Simulation summary

Within GGA-PBEsol, GaIn2P3 in I-4m2 is found to have a unit-cell volume (Z = 2) of 282.5 Å³.
zirconium nitride bromide in R-3m, #166 was studied in r2SCAN+D3(BJ), where its volume of the unit cell (hexagonal axes, 18 atoms) equals 336.5 Å³ and its volume per atom equals 18.69 Å³.
osmium tetraphosphide in C2221, #20 was studied in r2SCAN+rVV10, where its volume of the conventional unit cell (20 atoms) equals 310.8 Å³.
the cesium mercury sulfide Cs2HgS2 in Pbam, #55 was studied in GGA-PBEsol, where its conventional cell volume equals 361.6 Å³ and its number of atoms in the cell equals 10.
Within optB88-vdW, SnGeSb2S5 in R3m is found to have a cell volume V (hexagonal axes, 27 atoms) of 677.4 Å³ and a volume per atom of 25.09 Å³.
Ca4Ni3V(P2O7)4 in P1, #1 was studied in r2SCAN+U, where its cell volume equals 501.2 Å³ and its number of formula units Z equals 1.
MgZnGe2As4 in I-4, #82 was studied in r2SCAN meta-GGA, where its cell volume V equals 377.7 Å³ and its number of atoms in the cell equals 16.
the W-Cr-Mo compound W2CrMo in P4/mmm, #123 was studied in MACE-MPA-0 (machine-learned potential), where its cell volume (4 atoms) equals 59.75 Å³.
the cesium silver hafnium sulfide Cs2Ag2HfS4 in C222, #21 was studied in r2SCAN+rVV10, where its unit-cell volume (18 atoms) equals 512.5 Å³ and its volume per atom equals 28.47 Å³.
the ytterbium nickel boride Yb3Ni13B2 in P6/mmm, #191 was studied in r2SCAN meta-GGA, where its unit cell volume (Z = 1) equals 223.4 Å³.
the silver nickel selenide AgNi4Se8 in F-43m, #216 was studied in r2SCAN meta-GGA, where its unit-cell volume (Z = 4) equals 1053 Å³.
Within SG4, the V-Ni compound VNi2 in C2/m, #12 is found to have a unit cell volume of 66.23 Å³ and a number of formula units Z of 2.
Within GGA-PBEsol, the sodium lithium zinc selenide NaLiZnSe2 in C2/m, #12 is found to have a unit-cell volume (Z = 4) of 435.2 Å³.
Within r2SCAN+D3(BJ), Ge5Sn in I-4m2, #119 is found to have a conventional cell volume of 293.4 Å³ and a number of atoms in the cell of 12.
Within HSEsol, the potassium copper thorium sulfide KCuThS3 in Cmcm, #63 is found to have a conventional cell volume (24 atoms) of 586.8 Å³ and a volume per atom of 24.45 Å³.
the gold indium tin antimonide Au4InSn2Sb in Pmm2, #25 was studied in r2SCAN+rVV10, where its unit cell volume (8 atoms) equals 172.7 Å³.
Within rVV10, the Li-Pd-Au compound Li2PdAu in Fm-3m, #225 is found to have a conventional cell volume (Z = 4) of 229.5 Å³ and a volume per atom of 14.34 Å³.
AuBeAl in F-43m was studied in r2SCAN meta-GGA, where its unit-cell volume equals 193.0 Å³ and its number of formula units Z equals 4.
Within AFQMC, cubic CaSiO3 perovskite in Pm-3m is found to have a unit cell volume (5 atoms) of 45.73 Å³.
Within r2SCAN meta-GGA, TeSe3O12 in P2, #3 is found to have a volume of the unit cell of 176.5 Å³, a number of atoms in the cell of 16 and a volume per atom of 11.03 Å³.
the cesium yttrium thallium sulfide CsY2TlS4 in P-6m2, #187 was studied in HSE06 hybrid DFT, where its unit cell volume equals 220.8 Å³ and its number of formula units Z equals 1.
Within r2SCAN+U+rVV10, the rubidium vanadium bromide Rb3V2Br9 in P63/mmc, #194 is found to have a conventional cell volume of 862.7 Å³, a number of atoms in the cell of 28 and a volume per atom of 30.81 Å³.
delta-tungsten mononitride in P-6m2, #187 was studied in SevenNet-0 (machine-learned potential), where its unit cell volume (2 atoms) equals 20.80 Å³.
the lithium thallium calcium oxide LiTlCa2O4 in I4/mmm, #139 was studied in r2SCAN+rVV10, where its conventional cell volume equals 412.2 Å³, its number of atoms in the cell equals 32 and its volume per atom equals 12.88 Å³.